With r2SCAN+rVV10 with HSE06 band edges, we obtain for F on I's site in Nb3TeI7 (P3m1) (site 3d at 0.83 0.17 0.74, in equilibrium with the phases into which the crystal would decompose) a defect formation energy E^f for a mid-gap Fermi level of 0.65 eV.